| formula | space group | method | result |
|---|---|---|---|
| Hf4TeS | No. 38 | r²SCAN | cell volume V 256.2 Å³; number of formula units Z 2 |
| Li6SnI8 | No. 225 | r2SCAN+rVV10 | unit-cell volume (Z = 4) 1766 Å³ |
| Mg2ZnCdS4 | No. 8 | r²SCAN | unit cell volume (32 atoms) 719.2 Å³ |
| LaZrTaO6 | No. 149 | PBE0 | unit-cell volume (Z = 1) 129.4 Å³; volume per atom 14.38 Å³ |
| ThSi | Pm-3m | r²SCAN | unit cell volume 48.13 Å³; number of atoms in the cell 2 |
| Si2GeC | P-4m2 | revPBE | unit cell volume (Z = 1) 62.88 Å³ |
| LaNiGe3 | No. 107 | PBEsol | unit-cell volume (Z = 2) 183.2 Å³ |
| YCuSi | P4/nmm | r²SCAN | volume of the conventional unit cell (Z = 2) 109.9 Å³ |
| MgSc2Zn | Fm-3m | HSE06 | unit cell volume 332.9 Å³; number of formula units Z 4 |
| Sn2GeSe4 | C2/m | optPBE-vdW | cell volume (Z = 2) 380.5 Å³; volume per atom 27.18 Å³ |
| La4Pt3Au5 | No. 6 | r²SCAN | volume of the unit cell 275.4 Å³; number of formula units Z 1 |
| CsTaOBrCl3 | P1 | rVV10 | conventional cell volume 189.5 Å³; number of formula units Z 1 |